DFT results

r²SCAN+DMFT at 600 K with a fixed double counting predicts that ReNi (space group P4/mmm) has a sensitivity of the electrical resistivity to a factor-of-ten decrease in the assumed scattering rate of 87 %.
r²SCAN+DMFT at 600 K with a fixed double counting predicts that the titanium cobalt germanide TiCo₆Ge₆ (space group #191) has a sensitivity of the electrical resistivity to a factor-of-ten decrease in the assumed scattering rate of 80 %.